Simulation summary

At the r²SCAN level, GaMnIr$_{2}$ (No. 123) shows a formation energy of -0.48 eV per atom.
At the r²SCAN with HSE06 band edges level, H in an interstitial position in Ba$_{2}$MgB$_{2}$O$_{6}$ (No. 166) (in the growth that favours it most) shows a formation energy with Fermi level in mid gap of 2.18 eV.
At the r²SCAN with HSE06 band edges level, Co on the Ta site in Ta$_{3}$Bi$_{7}$O$_{18}$ (No. 1) (site 1a at 0.19 0.84 0.19) (remark: further charges may be stable) shows a zero phonon line (electron capture at charge -1) of 2.75 eV, a relaxation energy (electron capture at charge -1) of 0.54 eV, a mean phonon energy (electron capture at charge -1) of 69 meV, a lower bound on the Huang Rhys factor (electron capture at charge -1) of 7.8, a classical barrier to nonradiative capture (electron capture at charge -1) of 2.27 eV and an emission peak if radiative (electron capture at charge -1) of 2.21 eV.
According to r²SCAN, VMgCsO$_{4}$ (No. 11) has a field gradient Vzz (Cs) of -8.19 ×10²¹ V/m², a field gradient's asymmetry (Cs) of 0.98, a quadrupole coupling size (Cs) of 0.680 MHz, a highest NQR line (Cs) of 0.131 MHz, a field gradient Vzz (Mg) of 1.49 ×10²¹ V/m² and a field gradient's asymmetry (Mg) of 0.42.
According to r²SCAN+U, β-NaFeO2-type lithium iron dioxide has a field gradient Vzz (Li) of -0.032 ×10²¹ V/m², a field gradient's asymmetry (Li) of 0.31, a quadrupole coupling size (Li) of 0.031 MHz, a highest NQR line (Li) of 0.016 MHz, a field gradient Vzz (Fe) of -1.35 ×10²¹ V/m² and a field gradient's asymmetry (Fe) of 0.29.
According to r²SCAN, Ba3Ga3TaSi2O14 (P321) (at 300 K) has a frequency below which heat is carried in 100 nm grains (50%) of 51 cm-1 and a frequency below which heat is carried in 100 nm grains (90%) of 188 cm-1.
At the r²SCAN level, Mo$_{4}$V$_{3}$Nb$_{4}$ (No. 12) shows a unscreened plasma energy of free electrons of 5.84 eV, a least unscreened plasma energy over polarisations of 5.37 eV, a lowest plasmon of 10.91 eV, a plasmonic quality −ε1/ε2 at 633 nm of 0.12, a sunlight absorbed by an opaque piece of 32 % and a daylight through a 10 nm film of 15 %.
At the r²SCAN level, Ir$_{4}$Tb$_{5}$Ge$_{10}$ (No. 127) shows an electrons per atom (filled shells, Ge 4p) of 2.8 and a band centre from the Fermi level (filled shells, Ge 4p) of -3.40 eV.
According to r²SCAN, InPd$_{2}$Sc$_{3}$ (No. 123) has a field gradient Vzz (Pd) of 2.11 ×10²¹ V/m², a field gradient's asymmetry (Pd) of 0.00, a quadrupole coupling size (Pd) of 33.7 MHz, a highest NQR line (Pd) of 10.1 MHz, a field gradient Vzz (In) of -7.41 ×10²¹ V/m² and a field gradient's asymmetry (In) of 0.00.
At the r²SCAN+U level, Fe$_{2}$Sr$_{3}$O$_{6}$ (No. 167) shows a largest spin moment within a sphere of 3.98 μB and a best other order less best altermagnet of -9.0 meV per magnetic atom.
According to PET-OMat-S (machine-learned potential), YCaSbS (No. 160) has a volume of 27.1 Å³ per atom.
According to r²SCAN+rVV10, VCr$_{3}$AlTe$_{8}$ (No. 160) has a states at the Fermi level of 0.18 per eV per atom.